First-principles data

When W2MoTe4Se2 (P3m1) is calculated with r2SCAN + SOC, the conduction spin splitting is 18 meV.